Simulation summary

Crystal, Space group, Method, Result
rhombohedral CdAl10O16, R3m, DFT (r2SCAN), unit cell volume (hexagonal axes) 774.4 Å³; number of atoms in the cell 81
cubic In3GaSb4, P-43m, r2SCAN+rVV10, unit cell volume 265.2 Å³; number of formula units Z 1
zinc-blende HgSe, -, DFT (PBE), unit cell volume 245.8 Å³; number of formula units Z 4; volume per atom 30.72 Å³
Mo4Se5Te3, P3m1, PBE+D3(BJ), unit cell volume 255.8 Å³; number of formula units Z 1
hexagonal CaCrC, P6_3/mmc, DFT (r2SCAN), unit cell volume (6 atoms) 92.64 Å³; volume per atom 15.44 Å³
tetragonal LaCoGeH, P4/nmm, DFT (r2SCAN), unit cell volume (8 atoms) 131.8 Å³
orthorhombic CdSiAsP, I2_12_12_1, hybrid DFT (HSE06), unit cell volume (16 atoms) 361.0 Å³; volume per atom 22.56 Å³
orthorhombic La5Au2As, Pbam, r2SCAN+rVV10, unit cell volume (16 atoms) 486.6 Å³